DFT results

crystal, symmetry, functional, unit cell volume [Å³], number of atoms in the cell
Bi2In3O8, C2/m, r2SCAN, 378.6, 26